1. ordered In₀.₁₂₅Ga₀.₈₇₅N [Cm, monoclinic], Ga vacancy (V_Ga), Wyckoff site 2a, x = 0.09, y = 0, z = 0.67: r2SCAN with HSE06 band edges (remark: further charges may be stable) number of unpaired electrons in the +3 charge state 0.00, number of unpaired electrons in the +1 charge state 0.00, number of unpaired electrons in the -1 charge state 2, number of unpaired electrons in the -2 charge state 1, number of unpaired electrons in the -3 charge state 0.00
2. Mg₄Sb₂O₉ [P3̄c1, trigonal], N replacing O (N_O), Wyckoff 6f, x = 0.29, y = 0, z = 0.25: r2SCAN with HSE06 band edges number of unpaired electrons in the +1 charge state 2, number of unpaired electrons in the 0 charge state 1, number of unpaired electrons in the -1 charge state 0.00
3. Ba₂CaB₂O₆ [C2/m, monoclinic], La replacing Ca (La_Ca): r2SCAN with HSE06 band edges (remark: further charges may be stable) number of unpaired electrons in the +1 charge state 0.00, number of unpaired electrons in the 0 charge state 1
4. K-phase YSiO2N [C2/c], O vacancy, site 8f at 0.14 0.15 0.2: r2SCAN with HSE06 band edges (remark: further charges may be stable; By its imaginary polar vibration the perfect crystal would distort at 0 K, and these numbers are for the undistorted form) number of unpaired electrons in the +2 charge state 0.00, number of unpaired electrons in the +1 charge state 1, number of unpaired electrons in the 0 charge state 0.00